Calculated properties

r²SCAN run on La3Au8Sn3 intermetallic (space group Immm) finished: calculated band gap with SOC = 0.00 eV
r²SCAN run on Cu5Zn3Al3 intermetallic (space group P3m1) finished: density = 6.70 g/cm3, E_hull (compound itself excluded from the hull) = 17 meV/atom, cohesive energy = 3.32 eV per atom, electronic DOS g(EF) = 0.21 per eV per atom